Calculated properties

| compound | symmetry | case | theory | remark | ΔE‡_diss from H2(g) (r²SCAN) [eV] | r2SCAN transition-state energy for H2 dissociation [eV] | DFT-r2SCAN energy of side-by-side H2 dissociation products [eV] |
|---|---|---|---|---|---|---|---|
| TiAu5Cd | Cm | (001) surface | r2SCAN | on the Au side of (001), nearest to Au | 0.43 | 0.34 | 0.13 |